Task: estimate the HSE06+D3 result for CaSc2Se4 (R-3m).
Answer: unit cell volume (hexagonal axes, 21 atoms) 490.4 Å³